ZrPdZn2 (F-43m) / DFT-r2SCAN / modulus of rigidity: 31.4 GPa / Young's modulus (Y): 87.4 GPa / Poisson ratio (ν): 0.39 / D$_{calc}$: 8.49 g/cm3 / bulk modulus: 135 GPa / elastic anisotropy index Aᵁ: 2.9
AlGeSe (R-3m) / r2SCAN+rVV10 / modulus of rigidity: 23.0 GPa / Young's modulus (Y): 57.3 GPa / Poisson ratio (ν): 0.25 / D$_{calc}$: 4.08 g/cm3 / bulk modulus: 32.6 GPa / elastic anisotropy index Aᵁ: 2.4
BeGeN$_{2}$ (Pna2$_{1}$, No. 33) / DFT-r2SCAN / modulus of rigidity: 157 GPa / Young's modulus (Y): 377 GPa / Poisson ratio (ν): 0.20 / D$_{calc}$: 4.96 g/cm3 / bulk modulus: 208 GPa / elastic anisotropy index Aᵁ: 0.11
ZrRh$_{2}$Au (P4/mmm, No. 123) / DFT-r2SCAN / modulus of rigidity: 99 GPa / Young's modulus (Y): 256 GPa
Sr4Al6O12Te (I-43m) / DFT-r2SCAN / modulus of rigidity: 38.7 GPa / Young's modulus (Y): 101 GPa / Poisson ratio (ν): 0.31 / D$_{calc}$: 3.33 g/cm3 / bulk modulus: 87.5 GPa / elastic anisotropy index Aᵁ: 0.50
C$_{9}$H$_{8}$N$_{2}$O$_{6}$ (P-1, No. 2) / r2SCAN+rVV10 / modulus of rigidity: 8.2 GPa / Young's modulus (Y): 21.1 GPa / Poisson ratio (ν): 0.29 / D$_{calc}$: 1.71 g/cm3 / bulk modulus: 13.4 GPa / elastic anisotropy index Aᵁ: 7.3
PtGeF$_{6}$ (C2/m, No. 12) / r2SCAN+rVV10 / modulus of rigidity: 17.9 GPa / Young's modulus (Y): 46.8 GPa / Poisson ratio (ν): 0.31 / D$_{calc}$: 6.22 g/cm3 / bulk modulus: 33.5 GPa / elastic anisotropy index Aᵁ: 4.1
CaZn$_{10}$In (Pmmm, No. 47) / DFT-r2SCAN / modulus of rigidity: 26.0 GPa / Young's modulus (Y): 69.4 GPa / Poisson ratio (ν): 0.33 / D$_{calc}$: 6.59 g/cm3 / bulk modulus: 68.9 GPa / elastic anisotropy index Aᵁ: 1.5
Y$_{2}$CdTe (Cmcm, No. 63) / DFT-r2SCAN / modulus of rigidity: 32 GPa / Young's modulus (Y): 81 GPa
Y$_{4}$Co$_{2}$Ga$_{5}$ (P2/m, No. 10) / DFT-r2SCAN / modulus of rigidity: 31.5 GPa / Young's modulus (Y): 82.7 GPa / Poisson ratio (ν): 0.31 / D$_{calc}$: 6.11 g/cm3 / bulk modulus: 73.0 GPa / elastic anisotropy index Aᵁ: 1.7
La$_{3}$Au$_{2}$Sn$_{4}$ (C2/m, No. 12) / DFT-r2SCAN / modulus of rigidity: 32.9 GPa / Young's modulus (Y): 84.6 GPa / Poisson ratio (ν): 0.29 / D$_{calc}$: 8.41 g/cm3 / bulk modulus: 61.6 GPa / elastic anisotropy index Aᵁ: 0.98
C$_{16}$H$_{12}$K$_{2}$O$_{6}$ (P2$_{1}$/c, No. 14) / r2SCAN+rVV10 / modulus of rigidity: 9.7 GPa / Young's modulus (Y): 25.5 GPa / Poisson ratio (ν): 0.32 / D$_{calc}$: 1.67 g/cm3 / bulk modulus: 17.6 GPa / elastic anisotropy index Aᵁ: 4.6
Hf$_{2}$Al$_{3}$Ge$_{3}$ (P-4m2, No. 115) / DFT-r2SCAN / modulus of rigidity: 38.3 GPa / Young's modulus (Y): 103 GPa / Poisson ratio (ν): 0.35 / D$_{calc}$: 8.00 g/cm3 / bulk modulus: 111 GPa / elastic anisotropy index Aᵁ: 4.3
LuRu$_{3}$O$_{9}$ (P2$_{1}$/m, No. 11) / DFT-r2SCAN / modulus of rigidity: 97.4 GPa / Young's modulus (Y): 244 GPa / Poisson ratio (ν): 0.25 / D$_{calc}$: 7.04 g/cm3 / bulk modulus: 162 GPa / elastic anisotropy index Aᵁ: 0.87
Ti6SnSb (Pm-3) / DFT-r2SCAN / modulus of rigidity: 60.9 GPa / Young's modulus (Y): 155 GPa / Poisson ratio (ν): 0.27 / D$_{calc}$: 6.06 g/cm3 / bulk modulus: 114 GPa / elastic anisotropy index Aᵁ: 0.15
Y$_{4}$Sn$_{2}$N (I4/mmm, No. 139) / DFT-r2SCAN / modulus of rigidity: 41.4 GPa / Young's modulus (Y): 106 GPa / Poisson ratio (ν): 0.28 / D$_{calc}$: 5.73 g/cm3 / bulk modulus: 78.4 GPa / elastic anisotropy index Aᵁ: 0.50
Sr$_{6}$Ta$_{2}$O$_{11}$ (P1, No. 1) / DFT-r2SCAN / modulus of rigidity: 50.2 GPa / Young's modulus (Y): 129 GPa / Poisson ratio (ν): 0.28 / D$_{calc}$: 6.02 g/cm3 / bulk modulus: 99.3 GPa / elastic anisotropy index Aᵁ: 0.14; vs lab value: Sr6Ta2O11 (phase not stated): density = 5.93 g/cm³ (pycnometry)
TaFeGe (Pnma, No. 62) / DFT-r2SCAN / modulus of rigidity: 86.8 GPa / Young's modulus (Y): 225 GPa / Poisson ratio (ν): 0.30 / D$_{calc}$: 11.8 g/cm3 / bulk modulus: 184 GPa / elastic anisotropy index Aᵁ: 0.93
1T-tin diselenide (P-3m1, No. 164) / r2SCAN+rVV10 / modulus of rigidity: 20 GPa / Young's modulus (Y): 49 GPa
Sr$_{4}$AgZn (P4/mmm, No. 123) / DFT-r2SCAN / modulus of rigidity: 10.6 GPa / Young's modulus (Y): 26.6 GPa / Poisson ratio (ν): 0.26 / D$_{calc}$: 3.85 g/cm3 / bulk modulus: 18.0 GPa / elastic anisotropy index Aᵁ: 0.15
Eu$_{2}$Pd$_{2}$In (C2/c, No. 15) / DFT-r2SCAN / modulus of rigidity: 23.2 GPa / Young's modulus (Y): 61.9 GPa / Poisson ratio (ν): 0.34 / D$_{calc}$: 8.69 g/cm3 / bulk modulus: 62.2 GPa / elastic anisotropy index Aᵁ: 0.14
Mg3MoO6 (R-3) / DFT-r2SCAN / modulus of rigidity: 71.7 GPa / Young's modulus (Y): 185 GPa / Poisson ratio (ν): 0.29 / D$_{calc}$: 4.07 g/cm3 / bulk modulus: 145 GPa / elastic anisotropy index Aᵁ: 0.55
Y$_{4}$Cu$_{2}$ZnGa (R-3m, No. 166) / DFT-r2SCAN / modulus of rigidity: 36.7 GPa / Young's modulus (Y): 93.9 GPa / Poisson ratio (ν): 0.28 / D$_{calc}$: 5.86 g/cm3 / bulk modulus: 70.8 GPa / elastic anisotropy index Aᵁ: 0.16
Cu2CdGeTe4 (I-42m) / r2SCAN+rVV10 / modulus of rigidity: 22.6 GPa / Young's modulus (Y): 59.5 GPa / Poisson ratio (ν): 0.32 / D$_{calc}$: 6.06 g/cm3 / bulk modulus: 54.4 GPa / elastic anisotropy index Aᵁ: 0.83; vs lab value: density = 6.05 g/cm³ (tetragonal)
CaSb$_{4}$Te$_{7}$ (P-3m1, No. 164) / r2SCAN+rVV10 / modulus of rigidity: 20 GPa / Young's modulus (Y): 50 GPa
Tm$_{5}$NiPb$_{3}$ (P6$_{3}$/mcm, No. 193) / DFT-r2SCAN / modulus of rigidity: 38.3 GPa / Young's modulus (Y): 96.5 GPa / Poisson ratio (ν): 0.26 / D$_{calc}$: 11 g/cm3 / bulk modulus: 65.4 GPa / elastic anisotropy index Aᵁ: 0.11
Sc$_{2}$HfZn$_{3}$ (P-3m1, No. 164) / DFT-r2SCAN / modulus of rigidity: 51.9 GPa / Young's modulus (Y): 132 GPa / Poisson ratio (ν): 0.27 / D$_{calc}$: 7.08 g/cm3 / bulk modulus: 95.1 GPa / elastic anisotropy index Aᵁ: 1.8
TiCrC$_{2}$ (P6$_{3}$/mmc, No. 194) / DFT-r2SCAN / modulus of rigidity: 191 GPa / Young's modulus (Y): 459 GPa
HgInSbTe (R3m, No. 160) / r2SCAN+rVV10 / modulus of rigidity: 11 GPa / Young's modulus (Y): 30 GPa
DyYO$_{2}$S (P3m1, No. 156) / DFT-r2SCAN / modulus of rigidity: 72 GPa / Young's modulus (Y): 182 GPa
Er$_{2}$WO$_{6}$ (P2/c, No. 13) / DFT-r2SCAN / modulus of rigidity: 86 GPa / Young's modulus (Y): 222 GPa
Ba2AuP (Fm-3m) / r2SCAN+rVV10 / modulus of rigidity: 25 GPa / Young's modulus (Y): 64 GPa